With N12, we obtain for Nb3W2Mo in P2/m, No. 10 a unit cell volume (Z = 1) of 99.25 Å³.

With rev-vdW-DF2, we obtain for InGaS3 in Cmc21 a unit-cell volume of 450.6 Å³ and a number of formula units Z of 4.

Calculations on Ru2Ni2GeSi in P4mm, No. 99 with PET-OMat-S (machine-learned potential) yield a unit cell volume of 77.13 Å³ and a number of formula units Z of 1.

Calculations on MgTiPdIn in F-43m, No. 216 with OFR2 yield a cell volume (16 atoms) of 277.4 Å³ and a volume per atom of 17.34 Å³.

Calculations on SrAg2SbAs in P4/nmm, No. 129 with r2SCAN yield a unit cell volume of 243.1 Å³ and a number of formula units Z of 2.

Calculations on Au3Se2 in P-42_1m, No. 113 with PET-MAD-S 1.6 (machine-learned potential) yield a cell volume (10 atoms) of 226.7 Å³.

Calculations on CuGaO2 in C2, No. 5 with PBEsol (remark: doubtful: a label or description may not fit the structure that was computed) yield a volume of the conventional unit cell (Z = 4) of 186.0 Å³.

Calculations on gamma-Ge3N4 in Fd-3m with PET-OMat-S (machine-learned potential) yield a unit cell volume of 573.2 Å³, a number of atoms in the cell of 56 and a volume per atom of 10.24 Å³.

Calculations on Hf2ZrNi in P4/mmm, No. 123 with SevenNet-0 (machine-learned potential) yield a unit cell volume (Z = 1) of 77.91 Å³.

With PET-OMAD-S+D3(BJ) (machine-learned potential), we obtain for Cs4NaLi3Se4 in I-42m, No. 121 a unit cell volume of 650.1 Å³, a number of atoms in the cell of 24 and a volume per atom of 27.09 Å³.

With OFR2, we obtain for CuAlSe2 in P3m1, No. 156 a unit cell volume (Z = 1) of 86.14 Å³ and a volume per atom of 21.54 Å³.

Calculations on LaCrSe3 in Pnma, No. 62 with r2SCAN yield a cell volume V of 456.2 Å³ and a number of atoms in the cell of 20.

With GFN1-xTB (tight binding), we obtain for Ga4As3P in P-43m, No. 215 a unit cell volume of 189.1 Å³, a number of formula units Z of 1 and a volume per atom of 23.64 Å³.

Calculations on Mg2AgO6Br in R3, No. 146 with PBEsol yield a unit-cell volume (hexagonal axes, Z = 3) of 336.6 Å³ and a volume per atom of 11.22 Å³.

With PBEsol+D3, we obtain for Ag3SeF in R3, No. 146 (remark: doubtful: it relaxed to a cell whose proportions differ from the given one's by over 8%) a volume of the conventional unit cell (hexagonal axes) of 269.0 Å³ and a number of formula units Z of 3.

Calculations on Bi2Sb2Se3Te3 in C2/m with PBE+D3(BJ) yield a cell volume V of 596.6 Å³, a number of formula units Z of 2 and a volume per atom of 29.83 Å³.